First-principles data

Task: estimate the HSE06 result for GeSi2O6 [C2].
Answer: calculated min. direct gap 6.22 eV